Crystal, Symmetry, System, Functional, K0 [GPa]
Ni₃Se₅O, "R3, rhombohedral", -, rVV10, 57
Y₆Ag₂N, "P2₁/c, monoclinic", -, r²SCAN, 64
LiNbO3-type FeInO₃, -, -, r²SCAN, 181
LuTaP2, P63/mmc, -, r²SCAN, 139
NiRuCuSi, "F4̄3m, cubic", -, r²SCAN, 240
Ag₄Sn₂Se₃STe₂, "P1, triclinic", -, GGA-PBEsol, 50
YPt₅Ge₂, "Immm, orthorhombic", -, r²SCAN, 176
ordered Ba₀.₇₅Ca₀.₂₅O, "R3̄c, rhombohedral", -, r²SCAN, 68
Sr4Fe3O10, I4/mmm, -, r²SCAN, 145
Sc₅ZrRu₆, "Immm, orthorhombic", -, r²SCAN, 159
LaYCd₆, "P4/nmm, tetragonal", 2 + 2 superlattice, PET-OMAD-S (machine-learned potential), 56
MgNi₂H₃, "Cmce, orthorhombic", -, r²SCAN, 128
MnFeAl₄N₆, "R3m, rhombohedral", -, r²SCAN, 193
HfTi₂B₆, "P6/mmm, hexagonal", -, r²SCAN, 257
Sr2PCl, R-3m, -, GGA-PBEsol, 34